Simulation summary

LDA gives 2H-tin disulfide (#164) a unit cell volume (Z = 1) of 64.24 Å³.

PBE gives CaMn3Al9 (#12) a unit cell volume of 407.2 Å³ and a number of formula units Z of 2.

r²SCAN+U gives LiFeF4 (P-421m) a conventional cell volume (12 atoms) of 129.6 Å³.

r2SCAN predicts that Fe3P (I-4) has a unit cell volume (Z = 8) of 363.5 Å³.

rVV10 predicts that Ge2SSe2Te (#156) has a volume of the conventional unit cell of 147.3 Å³ and a number of formula units Z of 1.

r²SCAN+rVV10 gives Mg4As2O (#148) a unit cell volume (hexagonal axes, 126 atoms) of 2548 Å³.

LDA gives MgCd2CoO4 (#156) (remark: not the ground state) a conventional cell volume of 105.7 Å³ and a number of formula units Z of 1.

AM05 predicts that Cu3TaS3Te (#160) has a volume of the unit cell (hexagonal axes, 24 atoms) of 516.4 Å³ and a volume per atom of 21.52 Å³.

rVV10 predicts that Mo2TiS3Se3 (#146) has a volume of the unit cell (hexagonal axes) of 539.4 Å³ and a number of atoms in the cell of 27.

PBE+D3 gives PdGa (P213) a volume of the unit cell (8 atoms) of 117.2 Å³.

r2SCAN gives Be3Ga2B2S9 (Cc) a volume of the unit cell of 1064 Å³ and a number of atoms in the cell of 64.

r²SCAN+D3(BJ) predicts that Mg2VBr6 (C2/m) has a volume of the conventional unit cell (18 atoms) of 470.3 Å³ and a volume per atom of 26.13 Å³.

r2SCAN predicts that Zn3In2N4 (#156) has a unit-cell volume of 1020 Å³ and a number of atoms in the cell of 72.

PBEsol gives Zn2SeTe (#166) a volume of the unit cell (hexagonal axes) of 245.8 Å³ and a number of formula units Z of 3.

rVV10 gives C14H18Ag2Cl4P2 (#12) a unit cell volume of 970.0 Å³ and a number of formula units Z of 2.

r2SCAN gives ScNbMnAl3 (P63mc) a cell volume V of 199.2 Å³ and a number of formula units Z of 2.

PBEsol predicts that orthorhombic antiperovskite Sr3SiO has a volume of the conventional unit cell (Z = 4) of 498.1 Å³.

SevenNet-0 (machine-learned potential) gives Sr2TiNbO6 (P4/mmm) a unit cell volume of 130.0 Å³ and a number of formula units Z of 1.

r²SCAN+rVV10 gives RbSbTe2 (#166) a unit cell volume (hexagonal axes, 12 atoms) of 442.1 Å³ and a volume per atom of 36.84 Å³.

PET-MAD-S 1.6+D3(BJ) (machine-learned potential) predicts that Rb2PdF3Br (#38) has a volume of the unit cell of 303.9 Å³, a number of formula units Z of 2 and a volume per atom of 21.71 Å³.

PBE gives NaUN2 (R-3m) a unit cell volume (hexagonal axes) of 183.1 Å³ and a number of formula units Z of 3.

vdW-DF2 gives antifluorite magnesium germanide (#225) a conventional cell volume (12 atoms) of 273.2 Å³.

r2SCAN predicts that BiSbTe2O7 (#15) has a unit cell volume of 725.0 Å³ and a number of formula units Z of 4.

PBE predicts that Hf3Ag (#221) has a unit cell volume (4 atoms) of 83.25 Å³.